Calculated properties

compound & space group & system & method & result \\
\hline
Ag$_{3}$SiSe$_{4}$ & I-42m & - & r²SCAN+rVV10 & CIELAB lightness L* 47; a* -3; CIELAB b* -12; metric chroma C*$_{ab}$ 13 \\
NaTlMnCl$_{5}$ & C2/c & - & r²SCAN+U+rVV10 & on-site magnetic moment m_Mn 3.72 μB \\
CaNi$_{4}$In & F-43m & - & r²SCAN & net spin moment 0.10 Bohr magnetons per atom \\
1T-SnSe2 & P-3m1 & Nb on Sn's site & r²SCAN+rVV10 with HSE06 band edges & (+1/0) charge transition level above the VBM 0.70 eV; (+1/0) charge transition level below the CBM 0.60 eV; (0/-1) charge transition level above the VBM 1.23 eV; (0/-1) charge transition level below the CBM 0.07 eV \\
LuNi & Pnma & - & r²SCAN & modulus of elasticity in shear 31.3 GPa; E 84.8 GPa; Poisson's ratio 0.35; mass per unit volume 10.5 g cm⁻³; bulk modulus (K) 94.9 GPa; universal anisotropy 0.61 \\
ScInO$_{3}$ & Pnma & CB electrons & HSE06+SOC & Seebeck coefficient at 300 K and a carrier concentration of 1e+18 cm⁻³ -381 μV/K; Seebeck coefficient at 300 K and a carrier concentration of 1e+19 cm⁻³ -192 μV/K; Seebeck coefficient at 300 K and a carrier concentration of 1e+20 cm⁻³ -58 μV/K \\
NaPb$_{2}$LaSnSe$_{5}$ & Cm & - & Meep, on r²SCAN with the gap of HSE06 & wire-grid PER at 365 nm 49.9 dB; wire-grid transmission for the passed polarisation at 365 nm 60 % \\
norbergite-type Fe$_{3}$BO$_{6}$ & - & - & r²SCAN+U & mean onsite force constant of the iron atoms 262 N/m; mean onsite force constant of the boron atoms 436 N/m; mean onsite force constant of the oxygen atoms 261 N/m \\